r²SCAN gives Mo₂RuRh₃Si₂ in I4mm a volume of the conventional unit cell (Z = 2) of 215.7 Å³. BEEF-vdW gives Hf₃S₅Se in R3 a unit cell volume (hexagonal axes, Z = 3) of 668.4 Å³. GGA-PBEsol predicts that Cd₃AsSb in Pm3̄m has a volume of the unit cell of 135.3 Å³ and a number of atoms in the cell of 5. GGA-PBEsol predicts that Ag5InSb in P4/mmm has a unit cell volume of 138.0 Å³ and a number of atoms in the cell of 7. DFT-LDA gives NbTaC₂ in R3̄m a volume of the conventional unit cell (hexagonal axes) of 129.0 Å³, a number of formula units Z of 3 and a volume per atom of 10.75 Å³. TPSSh gives Sr2Ca2Sb2S in I4/mmm a unit cell volume of 464.9 Å³ and a number of atoms in the cell of 14. r2SCAN+rVV10 predicts that Li₂Sr₂Ge₃ in Cmcm has a volume of the unit cell (28 atoms) of 646.2 Å³. r2SCAN+D3(BJ) gives spinel Si₃N₄ a volume of the unit cell (56 atoms) of 457.6 Å³. HSEsol predicts that Yb in Fm3̄m has a volume of the conventional unit cell of 161.3 Å³, a number of atoms in the cell of 4 and a volume per atom of 40.32 Å³. r²SCAN gives Pd2AgSn2 in P3m1 a unit-cell volume of 97.16 Å³ and a number of atoms in the cell of 5. DFT-LDA gives calcite-type ScBO₃ a unit cell volume (hexagonal axes, Z = 6) of 289.9 Å³. GGA-PBEsol predicts that SrMoO₄ in I4/mcm has a unit cell volume (Z = 4) of 342.8 Å³ and a volume per atom of 14.28 Å³. WC gives Be₃HgTe₄ in P4̄3m a cell volume (8 atoms) of 199.9 Å³. MACE-MPA-0 (machine-learned potential) predicts that HfSnO₄ in R3̄m has a unit cell volume (hexagonal axes) of 198.8 Å³ and a number of atoms in the cell of 18. GGA-PBEsol predicts that La₃Zn in P4/mmm has a cell volume of 118.0 Å³ and a number of atoms in the cell of 4. r2SCAN+rVV10 gives La₂AuInSe₅ in Cmc2₁ a unit cell volume of 936.7 Å³ and a number of atoms in the cell of 36.